Simulation summary

| formula | symmetry | method | unit cell volume [Å³] | number of formula units Z |
|---|---|---|---|---|
| Sn2VReS8 | #44 | r2SCAN+D3(BJ) | 473.8 | 2 |